MoRu$_{2}$ intermetallic (I4/mmm, #139) was studied in PBE, where its unit cell volume equals 87.61 Å³ and its number of atoms in the cell equals 6.

Mg2GaPN4 (Pmn21) was studied in r2SCAN+rVV10, where its unit cell volume equals 174.7 Å³ and its number of formula units Z equals 2.

Within r2SCAN, WIr2 (Pnma) is found to have a unit cell volume of 175.6 Å³, a number of formula units Z of 4 and a volume per atom of 14.63 Å³.

SnGeTe$_{2}$ (R3m, #160) was studied in rev-vdW-DF2, where its unit cell volume (hexagonal axes, 12 atoms) equals 360.1 Å³.

Ga$_{2}$S$_{2}$Se (Imm2, #44) was studied in r2SCAN, where its unit cell volume equals 228.8 Å³, its number of formula units Z equals 2 and its volume per atom equals 22.88 Å³.

Within r2SCAN, Na2ZrSe2S (C2/m) is found to have a unit cell volume (24 atoms) of 549.8 Å³ and a volume per atom of 22.91 Å³.

calcium mercury bromide (CaHg$_{2}$Br$_{6}$) (C2/c, #15) was studied in r2SCAN+rVV10, where its unit cell volume (Z = 4) equals 1164 Å³.

PdPt2BiTe (P21/m) was studied in PET-OMat-S (machine-learned potential) (remark: doubtful: it relaxed to a cell whose proportions differ from the given one's by over 8%), where its unit cell volume equals 215.7 Å³, its number of atoms in the cell equals 10 and its volume per atom equals 21.57 Å³.

Within r2SCANh, Sc$_{5}$Sn$_{3}$ intermetallic (P6$_{3}$/mcm, #193) is found to have a unit cell volume (16 atoms) of 373.0 Å³.

Ta$_{5}$Re intermetallic (P4/mmm, #123) was studied in r2SCAN+rVV10, where its unit cell volume (Z = 1) equals 103.3 Å³.

TiAl$_{7}$ intermetallic (Fm$\bar{3}$m, #225) was studied in PBEsol, where its unit cell volume equals 509.9 Å³ and its number of atoms in the cell equals 32.

Within r2SCAN, C49 HfSi2 (Cmcm) is found to have a unit cell volume (12 atoms) of 194.3 Å³ and a volume per atom of 16.19 Å³.